ScGeS (#129)
functional: PBEsol
unit cell volume (6 atoms): 105.4 Å³

Fe7Ge (#123)
functional: r2SCAN
unit-cell volume (Z = 1): 96.40 Å³
volume per atom: 12.05 Å³